LAK run on Si5 Sn1 (I-4m2) finished: unit cell volume (12 atoms) = 273.3 Å³, volume per atom = 22.77 Å³
DFT (LDA) run on KMgAs (P4/nmm) finished: unit cell volume (6 atoms) = 152.2 Å³
DFT (r2SCAN) run on P1 Pt6 Sn2 (P-62m) finished: unit cell volume = 148.0 Å³, number of formula units Z = 1, volume per atom = 16.45 Å³
r2SCAN+rVV10 run on C18H30N12NiO8S6 (P-1) finished: unit cell volume (75 atoms) = 742.5 Å³, volume per atom = 9.900 Å³
DFT-PBE run on Ba1 Ru2 (P6/mmm) finished: unit cell volume (3 atoms) = 78.09 Å³
EAM (force field) run on alpha-Zr (P63/mmc) finished: unit cell volume = 46.37 Å³, number of atoms in the cell = 2
r2SCAN+D3(BJ) run on Ga1 In1 Se2 (P4/mmm) finished: unit cell volume = 90.26 Å³, number of formula units Z = 1
DFT (r2SCAN) run on Fe2 Nb1 (Fd-3m) finished: unit cell volume (Z = 8) = 327.8 Å³
PBE+D3(BJ) run on ordered MoSe1.5Te0.5 (P3m1) finished: unit cell volume = 124.6 Å³, number of atoms in the cell = 6, volume per atom = 20.77 Å³
HSE12 run on tricopper silicide (I4/mmm) finished: unit cell volume (8 atoms) = 95.70 Å³, volume per atom = 11.96 Å³
r2SCAN+rVV10 run on In1 Sb2 Sc1 (Pc) finished: unit cell volume (Z = 12) = 1397 Å³
r2SCAN+D3(BJ) run on C4H5IN2O (P-1) finished: unit cell volume = 307.9 Å³, number of formula units Z = 2, volume per atom = 11.84 Å³
DFT (r2SCAN) run on Na3MoSe3 (R-3) finished: unit cell volume (hexagonal axes) = 1153 Å³, number of formula units Z = 6, volume per atom = 27.45 Å³
PET-OMat-S (machine-learned potential) run on Al2 P1 Sb1 (I-42d) finished: unit cell volume = 400.1 Å³, number of formula units Z = 4, volume per atom = 25.01 Å³
CHGNet 0.3.0 (machine-learned potential) run on Mg4Zn3O7 (R3m) finished: unit cell volume (hexagonal axes) = 414.0 Å³, number of formula units Z = 3
HSEsol+SOC run on Al1 Ge1 Ta4 (I422) finished: unit cell volume (Z = 2) = 198.1 Å³
DFT (r2SCAN) run on As2 Ba4 Se1 (I-42d) finished: unit cell volume (28 atoms) = 994.0 Å³, volume per atom = 35.50 Å³
r2SCAN+rVV10 run on Sr2TaO4 (I4/mmm) finished: unit cell volume (14 atoms) = 202.0 Å³, volume per atom = 14.43 Å³
MACE-MPA-0 (machine-learned potential) run on Hf1 O8 P2 Sr1 (P-3) finished: unit cell volume (Z = 1) = 175.4 Å³, volume per atom = 14.61 Å³
DFT (r2SCAN) run on C1 In2 Sc4 (I4/mmm) finished: unit cell volume (14 atoms) = 300.7 Å³
DFT (r2SCAN) run on Cd1 Mg1 O4 Zn2 (Amm2) finished: unit cell volume (16 atoms) = 215.8 Å³
DFT (r2SCAN) run on Ni1 P6 Ru1 (C2/m) finished: unit cell volume (Z = 4) = 495.7 Å³
DFT (LDA) run on Pt1 S8 Sn3 (P-3m1) finished: unit cell volume = 242.9 Å³, number of atoms in the cell = 12
DFT-PBE run on Ga1 N3 Sc1 Y1 (I4mm) finished: unit cell volume (Z = 2) = 149.6 Å³